Calculated properties

According to DFT (PBEsol), NbRhCu2Ni2 (Imm2) has a unit cell volume of 145.9 Å³ and a number of formula units Z of 2. According to r²SCAN+rVV10, Tl2HgGeSe4 (I-42m) has a unit cell volume of 432.6 Å³, a number of atoms in the cell of 16 and a volume per atom of 27.04 Å³. At the PET-OMat-S (machine-learned potential) level, Sc₄Co₂Cu (R-3m) shows a unit cell volume (hexagonal axes, 21 atoms) of 369.7 Å³. At the DFT (PBEsol) level, Ru₂FePb (Fm-3m) shows a unit cell volume of 243.3 Å³ and a number of atoms in the cell of 16. According to HSE06+D3, TlInSe2 (R-3m) has a unit cell volume (hexagonal axes, Z = 3) of 308.8 Å³. At the r2SCAN meta-GGA level, YZr₃Rh₄ (R-3m) shows a unit cell volume (hexagonal axes, Z = 3) of 452.9 Å³. According to DFT (PBEsol), Zr6RuRh (I4/mmm) has a unit cell volume of 311.2 Å³ and a number of atoms in the cell of 16. At the SevenNet-l3i5+D3(BJ) (machine-learned potential) level, C₄H₉AsO₄S (Pc) (remark: doubtful: it relaxed to a cell whose proportions differ from the given one's by over 8%) shows a unit cell volume of 412.4 Å³, a number of formula units Z of 2 and a volume per atom of 10.85 Å³. According to r²SCAN+rVV10, BiCuO₂ (P2₁/m) has a unit cell volume of 126.0 Å³ and a number of formula units Z of 2. According to r²SCAN+rVV10, Ac₆NiI₁₀ (P-1) has a unit cell volume of 766.5 Å³ and a number of atoms in the cell of 17. At the DFT-LDA level, rhombohedral Bi2Se3 (R-3m) shows a unit cell volume (hexagonal axes, 15 atoms) of 410.6 Å³. According to r2SCAN meta-GGA, Sc₂CoCuSn₂ (P3m1) has a unit cell volume of 113.2 Å³ and a number of atoms in the cell of 6. At the r²SCAN+rVV10 level, RbPaSeS₂ (P4/mmm) shows a unit cell volume of 150.2 Å³ and a number of formula units Z of 1. According to PET-MAD-S 1.6 (machine-learned potential), Pd8AuIn2 (C2/m) has a unit cell volume (22 atoms) of 352.3 Å³. According to WC, Cs₃SF (Pm-3m) has a unit cell volume of 173.6 Å³, a number of atoms in the cell of 5 and a volume per atom of 34.71 Å³. According to r2SCAN meta-GGA, Ba11Au12Bi12 (P6322) has a unit cell volume (Z = 2) of 2382 Å³.